DFT results

[DFT (PBEsol)] orthorhombic Sc4YZr [Amm2]: magnetic moment per atom = 0.00 μB per atom
[r2SCAN meta-GGA] orthorhombic MoO5Sr2 [Pnma]: magnetic moment per atom = 0.00 μB per atom
[r²SCAN+rVV10] tetragonal N2O5Zr4 [I4cm]: magnetic moment per atom = 0.00 μB per atom
[r²SCAN+U] trigonal IKNiO6 [P312]: magnetic moment per atom = 0.00 μB per atom
[r2SCAN meta-GGA] monoclinic CoMn3Ni4 [C2/m]: magnetic moment per atom = 0.89 μB per atom
[r2SCAN meta-GGA] orthorhombic Mg5Ti3 [Pmmm]: magnetic moment per atom = 0.44 μB per atom
[r²SCAN+U] orthorhombic In2Mo3O12 [Pbcn]: magnetic moment per atom = 0.00 μB per atom
[r2SCAN meta-GGA] trigonal Ag2Cs3F9Pb [P-3m1]: magnetic moment per atom = 0.00 μB per atom
[r2SCAN meta-GGA] tetragonal As4NiRh3Y2 [P-4m2]: magnetic moment per atom = 0.00 μB per atom
[r2SCAN meta-GGA] hexagonal Ge2LuMn6Sn4 [P6/mmm]: magnetic moment per atom = 0.00 μB per atom
[r²SCAN+D3(BJ)] TiNb3S4Se4 [P3m1], at 1.5 GPa (remark: doubtful): magnetic moment per atom = 0.21 μB per atom
[r²SCAN+U] orthorhombic AgCuO4Ru [Imma]: magnetic moment per atom = 0.29 μB per atom